First-principles data

* CdTe (P63/m): r2SCAN+rVV10 theoretical minimum direct band gap with spin-orbit coupling 1.15 eV [measured: CdTe (F-43m): band gap = 1.44 eV (298 K)]
* Cs2LiCrI6 (P-3m1, trigonal): r2SCAN+U+rVV10 shifted to the HSE06 gap refractive index at 589 nm (E ⊥ c) 2.40, refractive index at 589 nm for light polarized along c 2.27
* In5PAs3Sb (Imm2, orthorhombic): r2SCAN+D3(BJ)-ATM mean atomic volume 29 Å³/atom
* Sc2WO6 (P2/c, monoclinic): r2SCAN (remark: without LO-TO splitting) top zone-centre optical mode 859 1/cm